{"formula": "WPO5", "sg": "P212121, #19", "xc": "HSE06", "theoretical direct gap Eg^dir [eV]": 1.13}
{"formula": "RbLi3Zn4F12", "sg": "Im-3, #204", "xc": "HSE06", "theoretical direct gap Eg^dir [eV]": 6.78, "theoretical band gap in the presence of spin-orbit coupling [eV]": 6.73}
{"formula": "ScTaN2", "sg": "P63/mmc", "xc": "HSE06", "theoretical direct gap Eg^dir [eV]": 0.33, "theoretical band gap in the presence of spin-orbit coupling [eV]": 0.16, "theoretical min. direct gap (incl. SOC) [eV]": 0.17}
{"formula": "Ba3YBi3", "sg": "Cmce, #64", "xc": "HSE06", "theoretical direct gap Eg^dir [eV]": 1.27, "theoretical band gap in the presence of spin-orbit coupling [eV]": 0.89}
{"formula": "TlMn2InTe4", "sg": "Ima2, #46", "xc": "HSE06", "theoretical direct gap Eg^dir [eV]": 2.04, "theoretical band gap in the presence of spin-orbit coupling [eV]": 1.77}
{"formula": "Ag2SnGeSe4", "sg": "Pmn21", "xc": "HSE06", "theoretical direct gap Eg^dir [eV]": 1.71, "theoretical band gap in the presence of spin-orbit coupling [eV]": 1.47, "theoretical min. direct gap (incl. SOC) [eV]": 1.64}
{"formula": "Ba2CaIn2As4", "sg": "C2/m, #12", "xc": "HSE06", "theoretical direct gap Eg^dir [eV]": 0.90, "theoretical band gap in the presence of spin-orbit coupling [eV]": 0.77}
{"formula": "CsBePuS3", "sg": "P21/m, #11", "xc": "HSE06", "theoretical direct gap Eg^dir [eV]": 2.30}
{"formula": "FrAgAu2S2", "sg": "C2/m, #12", "xc": "HSE06", "theoretical direct gap Eg^dir [eV]": 2.51, "theoretical band gap in the presence of spin-orbit coupling [eV]": 2.23, "theoretical min. direct gap (incl. SOC) [eV]": 2.40}
{"formula": "BaCdPF", "sg": "P4/nmm, #129", "xc": "HSE06", "theoretical direct gap Eg^dir [eV]": 1.87}
{"formula": "GeS4", "sg": "P1, #1", "xc": "r2SCAN+rVV10", "theoretical direct gap Eg^dir [eV]": 2.57}
{"formula": "BiZnCoO5", "sg": "P21/c, #14", "xc": "r2SCAN+U", "theoretical direct gap Eg^dir [eV]": 0.99, "theoretical band gap in the presence of spin-orbit coupling [eV]": 0.92}